crystal  symmetry  functional  remark  net magnetic moment [μB/formula unit]
monoclinic GaICl4  C2/c, #15  r2SCAN+D4  -  0.00
tetragonal FeCo2Mg4  I4/mmm, #139  r²SCAN  doubtful: it relaxed to a cell whose proportions differ from the given one's by over 8%; another spin order may be lower  5.79
cubic Ti3Sn  Pm-3n, #223  r²SCAN  -  3.54
triclinic C5H4O3N4  P1, #1  HSE06+D3  -  0.00
cubic NaCaAs  F-43m, #216  HSE06  -  0.00
rhombohedral Pb2ZnTeO6  R3, #146  r²SCAN  -  0.00
rhombohedral RuAg4  R-3m, #166  optB88-vdW  another spin order may be lower  0.85
rhombohedral NbAgCo3Ni  R3m, #160  vdW-DF-cx  another spin order may be lower  2.66
trigonal RbNiAsF6  P3, #143  optPBE-vdW  -  2.00
orthorhombic Pd3Tl2Sb  Cmcm, #63  r²SCAN  -  0.00
rhombohedral PrInTe2  R-3m, #166  r2SCAN+rVV10  4f moments left out  0.00
ZnGa2O2  Pbca  r²SCAN  -  0.00
orthorhombic MgYCo2Cu2  Imm2, #44  LAK  another spin order may be lower  2.12
trigonal Rb7Hf2Re3O12(BO3)4  P3, #143  r²SCAN  -  0.00
trigonal NiAs2O6  P-31m, #162  r2SCAN+U  -  0.00
orthorhombic Rb2OsO4  Cmc21, #36  r²SCAN  -  0.00
cubic TiNb  Pm-3m, #221  PBE  -  0.00
tetragonal FeNbGe2  P4/nmm, #129  r²SCAN  other calculations of this phase find no net moment  2.92
hexagonal Ti3Au2C2  P63mc, #186  r²SCAN  -  0.00
monoclinic La8Zn7C8Sb  Cm, #8  r²SCAN  -  0.00
CsGa3Te8Cl12  P1  r2SCAN+rVV10  -  0.00
monoclinic Y4Si3H4Br4F10  C2/m, #12  r²SCAN  -  0.00
triclinic Cu8Mg16In7WSe32  P1, #1  r2SCAN+rVV10  the magnetic order is undecided  0.00
pyrite-type NiSe2  Pa-3, #205  optB88-vdW  -  0.00
tetragonal Gd2Pd2O5  P42/m, #84  r²SCAN  -  0.00
FeNi2  Cmmm  revTPSS  -  4.14
tetragonal Ni5Mn2Sb  I4/mmm, #139  LAK  -  0.00
LaCr2SiGeC  P4mm  HISS  another spin order may be lower  4.60
monoclinic C2H8MnN10  P21, #4  r2SCAN+rVV10  -  0.00
tetragonal Cs2LiAlAs2  P-4m2, #115  optB86b-vdW  -  0.00
LaMg2GaO5  I4/mcm  r²SCAN  -  0.00
BaSr2Y2Cu2PtO10  Cm  r2SCAN+U  -  0.00